the RPA on the rivals' mixture (on r²SCAN's orbitals) gives B3Hf2 (space group Cmcm) an energy above the rivals' mixture by the RPA of 16 meV per atom.